cubic antiperovskite Ca₃NSb, -3% biaxial (111) strain at constant perpendicular cell length; PBE+D4; energy relative to the unstrained cell: 21.09 meV/atom; mean in-plane stress, positive in tension: -5.299 GPa
Ba₂PCl (No. 166), uniaxially strained by +4.5% along [11̄00]; PET-OMat-S (machine-learned potential); energy relative to the unstrained cell: 9.825 meV/atom; uniaxial stress, positive in tension: 1.955 GPa
ZnO (F-43m), -3% biaxial strain in the (111) plane, other dimensions held; GGA-PBEsol (remark: doubtful); energy relative to the unstrained cell: 26.10 meV/atom
SiC (No. 187), -1.5% biaxial (0001) strain at constant perpendicular cell length; DFT-LDA; energy relative to the unstrained cell: 14.50 meV/atom; mean in-plane stress, positive in tension: -12.08 GPa
Cd₂STe (No. 115), biaxial ε∥ = +1.5%, (001) plane; GGA-PBE; energy relative to the unstrained cell: 2.014 meV/atom; mean in-plane stress, positive in tension: 0.626 GPa
CaC2-I (I4/mmm), +1.5% uniaxial strain along [110]; PW91; energy relative to the unstrained cell: 0.882 meV/atom; uniaxial stress, positive in tension: 1.296 GPa
In₃V₃N₈ (No. 174), biaxial ε∥ = -2.4%, (0001) plane; PET-OMat-S+D3(BJ) (machine-learned potential); energy relative to the unstrained cell: 9.454 meV/atom; mean in-plane stress, positive in tension: -4.287 GPa
LiPdGa₂ (No. 225), biaxial ε∥ = +2.4%, (001) plane; PET-MAD-S 1.6 (machine-learned potential); energy relative to the unstrained cell: 0.641 meV/atom; mean in-plane stress, positive in tension: 0.624 GPa